Simulation summary

DFT (r2SCAN) gives La3Ni2Rh2Si4 (space group Immm) an energy above hull of 49 meV/atom, a cohesive energy of 5.49 eV/atom, a states at Fermi level of 0.65 per eV per atom, an unenhanced Sommerfeld coefficient of 16.7 mJ/(mol K²) and a density of 6.75 g/cm³.

r²SCAN+rVV10 predicts that La5PdSe4 (space group I4/mmm) has an energy above hull of 38 meV/atom, a cohesive energy of 5.59 eV/atom, a states at Fermi level of 0.69 per eV per atom, an unenhanced Sommerfeld coefficient of 16.2 mJ/(mol K²) and a density of 6.61 g/cm³.